Calculated properties

At the r2SCAN meta-GGA level, Sr7In3O2 (I4/mmm) shows a largest atomic moment of 0.22 μB, a magnetisation of 0.00 T, a size of the spin polarisation at Fermi level of 0.00 % and a lead of parallel spins over the best other order of -7 meV per magnetic atom.
According to r2SCAN meta-GGA, VCo3Pd2 (C2/m) (remark: the magnetic order is undecided) has a largest atomic moment of 1.98 μB, a magnetisation of 0.00 T and a size of the spin polarisation at Fermi level of 0.00 %.
According to r2SCAN meta-GGA, FeNi2Te (I4/mmm) (remark: the magnetic order is undecided) has a largest atomic moment of 3.13 μB, a magnetisation of 0.00 T, a size of the spin polarisation at Fermi level of 0.00 % and a lead of parallel spins over the best other order of -1 meV per magnetic atom.
At the r2SCAN+rVV10 level, NiRh4Bi5 (Cmmm) (remark: the magnetic order is undecided) shows a largest atomic moment of 0.50 μB, a magnetisation of 0.01 T, a size of the spin polarisation at Fermi level of 8 % and a lead of parallel spins over the best other order of -2 meV per magnetic atom.
According to r2SCAN+U, Cu2MgO3 (Pmmn) has a largest atomic moment of 0.63 μB, a magnetisation of 0.00 T and a lead of parallel spins over the best other order of -85 meV per magnetic atom. In experiments on it, the ordered moment is 0.32 μB (for Cu).
According to r2SCAN+D4, TiNbTe3 (Cm) has a largest atomic moment of 0.80 μB, a magnetisation of 0.08 T and a size of the spin polarisation at Fermi level of 9 %.
At the r2SCAN meta-GGA level, VSi2N4 (P63/mmc) (remark: the magnetic order is undecided) shows a largest atomic moment of 0.80 μB, a magnetisation of 0.16 T and a lead of parallel spins over the best other order of 0.0 meV per magnetic atom.
According to r2SCAN meta-GGA, LuAu2CrS4 (C2/c) has a largest atomic moment of 2.79 μB, a magnetisation of 0.00 T and a lead of parallel spins over the best other order of -2.5 meV per magnetic atom.
At the r2SCAN+U+rVV10 level, MnFe3In4O12 (Pmma) shows a largest atomic moment of 3.85 μB, a magnetisation of 0.00 T and a lead of parallel spins over the best other order of -185 meV per magnetic atom.
According to r2SCAN meta-GGA, Ba2La2NiAs4 (P21/c) (remark: the magnetic order is undecided) has a largest atomic moment of 0.18 μB, a magnetisation of 0.01 T, a size of the spin polarisation at Fermi level of 36 % and a lead of parallel spins over the best other order of 0.0 meV per magnetic atom.
According to r2SCAN+U, K5NaNi4O8 (Amm2) (remark: the magnetic order is undecided) has a largest atomic moment of 0.81 μB, a magnetisation of 0.08 T and a lead of parallel spins over the best other order of -0.1 meV per magnetic atom.
At the r2SCAN meta-GGA level, Gd2VO2Se2 (R-3m) shows a largest atomic moment of 6.85 μB and a lead of parallel spins over the best other order of -32 meV per magnetic atom.
According to r2SCAN+rVV10, NbSe2 (P63/mmc) has a largest atomic moment of 0.44 μB, a magnetisation of 0.00 T, a size of the spin polarisation at Fermi level of 0.00 % and a lead of parallel spins over the best other order of -5 meV per magnetic atom.
According to r2SCAN+U, W5O12 (Pbcn) has a largest atomic moment of 1.36 μB, a magnetisation of 0.00 T and a lead of parallel spins over the best other order of -33.2 meV per magnetic atom.
At the r2SCAN+U level, VF2 (Pnma) (remark: the magnetic order is undecided) shows a largest atomic moment of 2.27 μB, a magnetisation of 0.00 T and a lead of parallel spins over the best other order of -6 meV per magnetic atom.
According to r2SCAN meta-GGA, Co3WN4 (I-42m) has a largest atomic moment of 1.96 μB and a magnetisation of 0.00 T.
At the r2SCAN meta-GGA level, Fe4Ni2Pt (C2/m) shows a largest atomic moment of 3.00 μB, a magnetisation of 1.87 T, a size of the spin polarisation at Fermi level of 61 % and a lead of parallel spins over the best other order of 107 meV per magnetic atom.
According to r2SCAN meta-GGA, Gd4AsSe3 (I4/mmm) has a largest atomic moment of 7.05 μB, a magnetisation of 0.00 T, a size of the spin polarisation at Fermi level of 0.00 % and a lead of parallel spins over the best other order of -37 meV per magnetic atom.
According to r2SCAN meta-GGA, Li2GeIrO6 (Pnn2) has a largest atomic moment of 1.02 μB, a magnetisation of 0.00 T and a lead of parallel spins over the best other order of -83.1 meV per magnetic atom.
At the r2SCAN meta-GGA level, PuReB2 (Pnma) shows a largest atomic moment of 4.22 μB, a magnetisation of 0.00 T, a size of the spin polarisation at Fermi level of 0.00 % and a lead of parallel spins over the best other order of -27 meV per magnetic atom.
According to r2SCAN meta-GGA, Ba2RuTaO6 (Fm-3m) has a largest atomic moment of 0.62 μB, a magnetisation of 0.09 T and a lead of parallel spins over the best other order of 40 meV per magnetic atom.
According to r2SCAN meta-GGA, LiCdCo2Mn4S8 (P-42m) has a largest atomic moment of 4.07 μB, a magnetisation of 0.46 T, a size of the spin polarisation at Fermi level of 100 % and a lead of parallel spins over the best other order of -159 meV per magnetic atom.
At the r2SCAN meta-GGA level, CaRuO5 (P21/c) shows a largest atomic moment of 0.64 μB, a magnetisation of 0.00 T and a lead of parallel spins over the best other order of -38 meV per magnetic atom.
At the r2SCAN+U+rVV10 level, Sr2Ti6O13 (C2/m) shows a largest atomic moment of 0.45 μB, a magnetisation of 0.00 T and a lead of parallel spins over the best other order of -63 meV per magnetic atom.